Simulation summary

KCd2Cl5 (space group Cmcm) / r²SCAN+rVV10 / mean Bader basin volume V_Bader of K: 21.5 Å³ / mean Bader basin volume V_Bader of Cd: 15.9 Å³ / mean Bader basin volume V_Bader of Cl: 30.1 Å³
lanthanum ruthenium germanide (LaRu₄Ge₆) (space group I4̄2m, #121) / r²SCAN / mean Bader basin volume V_Bader of La: 20.5 Å³ / mean Bader basin volume V_Bader of Ru: 17.5 Å³ / mean Bader basin volume V_Bader of Ge: 17.5 Å³
CrP3O9 (space group P-6c2) / r²SCAN+U / mean Bader basin volume V_Bader of Cr: 7.6 Å³ / mean Bader basin volume V_Bader of P: 2.8 Å³ / mean Bader basin volume V_Bader of O: 16.0 Å³
lithium strontium mercury antimonide (Li₃Sr₂HgSb₄) (space group P4̄m2, #115) / r²SCAN+rVV10 / mean Bader basin volume V_Bader of Li: 3.7 Å³ / mean Bader basin volume V_Bader of Sr: 21.3 Å³ / mean Bader basin volume V_Bader of Hg: 29.6 Å³ / mean Bader basin volume V_Bader of Sb: 42.2 Å³
titanium telluride (Ti₅Te) (space group Cmmm, #65) / r²SCAN / mean Bader basin volume V_Bader of Ti: 15.4 Å³ / mean Bader basin volume V_Bader of Te: 29.3 Å³
sodium lithium lead chloride (NaLiPb₂Cl₆) (space group R3, #146) / r²SCAN+rVV10 / mean Bader basin volume V_Bader of Na: 8.6 Å³ / mean Bader basin volume V_Bader of Li: 3.7 Å³ / mean Bader basin volume V_Bader of Pb: 25.6 Å³ / mean Bader basin volume V_Bader of Cl: 32.2 Å³
Zr-Rh-Ga compound Zr₆RhGa₂ (space group P6̄2m, #189) / r²SCAN / mean Bader basin volume V_Bader of Zr: 18.1 Å³ / mean Bader basin volume V_Bader of Rh: 25.0 Å³ / mean Bader basin volume V_Bader of Ga: 24.6 Å³
radium lanthanum copper telluride (RaLaCuTe₃) (space group Cmcm, #63) / r²SCAN+rVV10 / mean Bader basin volume V_Bader of Ra: 32.7 Å³ / mean Bader basin volume V_Bader of La: 22.8 Å³ / mean Bader basin volume V_Bader of Cu: 17.2 Å³ / mean Bader basin volume V_Bader of Te: 44.0 Å³
AgPd3Se6 (space group P21/m) / r²SCAN / mean Bader basin volume V_Bader of Ag: 20.7 Å³ / mean Bader basin volume V_Bader of Pd: 17.8 Å³ / mean Bader basin volume V_Bader of Se: 24.8 Å³
behoite (Be(OH)₂) / r²SCAN / mean Bader basin volume V_Bader of Be: 1.4 Å³ / mean Bader basin volume V_Bader of O: 15.5 Å³ / mean Bader basin volume V_Bader of H: 2.0 Å³
Mn₂IBr₃ (space group P3̄m1, #164) / r²SCAN+U+rVV10 / mean Bader basin volume V_Bader of Mn: 12.5 Å³ / mean Bader basin volume V_Bader of I: 43.0 Å³ / mean Bader basin volume V_Bader of Br: 35.0 Å³
lithium vanadium tungsten oxide (Li₂VWO₆) (space group P1, #1) / r²SCAN+U / mean Bader basin volume V_Bader of Li: 3.0 Å³ / mean Bader basin volume V_Bader of V: 7.0 Å³ / mean Bader basin volume V_Bader of W: 8.7 Å³ / mean Bader basin volume V_Bader of O: 12.9 Å³
C₅H₇N₉ (space group Pc, #7) / r²SCAN+rVV10 / mean Bader basin volume V_Bader of C: 8.2 Å³ / mean Bader basin volume V_Bader of H: 3.0 Å³ / mean Bader basin volume V_Bader of N: 16.0 Å³
Ba-Zn-In-Sn compound BaZnInSn₂ (space group I4̄m2, #119) / r²SCAN / mean Bader basin volume V_Bader of Ba: 29.9 Å³ / mean Bader basin volume V_Bader of Zn: 22.3 Å³ / mean Bader basin volume V_Bader of In: 27.5 Å³ / mean Bader basin volume V_Bader of Sn: 33.0 Å³
rubidium lanthanum indium bromide (Rb₂LaInBr₆) (space group P2₁/c, #14) / r²SCAN+rVV10 / mean Bader basin volume V_Bader of Rb: 29.4 Å³ / mean Bader basin volume V_Bader of La: 21.6 Å³ / mean Bader basin volume V_Bader of In: 31.1 Å³ / mean Bader basin volume V_Bader of Br: 44.2 Å³
K4P21I (space group Cmcm) / r²SCAN+rVV10 / mean Bader basin volume V_Bader of K: 23.0 Å³ / mean Bader basin volume V_Bader of P: 24.8 Å³ / mean Bader basin volume V_Bader of I: 66.5 Å³
PtAg2Zn5 (space group I4/mmm) / r²SCAN / mean Bader basin volume V_Bader of Pt: 20.6 Å³ / mean Bader basin volume V_Bader of Ag: 17.3 Å³ / mean Bader basin volume V_Bader of Zn: 12.6 Å³
Zr-Pd-Ag compound Zr₈Pd₃Ag (space group P4/mmm, #123) / r²SCAN / mean Bader basin volume V_Bader of Zr: 18.1 Å³ / mean Bader basin volume V_Bader of Pd: 23.4 Å³ / mean Bader basin volume V_Bader of Ag: 24.3 Å³
sodium barium iron fluoride (NaBaFe₂F₉) (space group P2₁/c, #14) / r²SCAN+U / mean Bader basin volume V_Bader of Na: 8.9 Å³ / mean Bader basin volume V_Bader of Ba: 23.6 Å³ / mean Bader basin volume V_Bader of Fe: 7.2 Å³ / mean Bader basin volume V_Bader of F: 14.2 Å³
rubidium thallium calcium bromide (RbTlCaBr₄) (space group I4mm, #107) / r²SCAN+rVV10 / mean Bader basin volume V_Bader of Rb: 30.6 Å³ / mean Bader basin volume V_Bader of Tl: 36.7 Å³ / mean Bader basin volume V_Bader of Ca: 12.8 Å³ / mean Bader basin volume V_Bader of Br: 42.4 Å³
cobalt gallium boride (Co₂₁Ga₂B₆) (space group Fm3̄m, #225) / r²SCAN / mean Bader basin volume V_Bader of Co: 10.2 Å³ / mean Bader basin volume V_Bader of Ga: 11.6 Å³ / mean Bader basin volume V_Bader of B: 7.3 Å³